At the r²SCAN+U level, Rb2NaMn3F12 (space group P-1) shows a net magnetization of 0.67 Bohr magnetons per atom.

At the BEEF-vdW level, tetragonal FeSc5Te4 (space group No. 87) (at 0.5 GPa) shows a net magnetization of 0.10 Bohr magnetons per atom.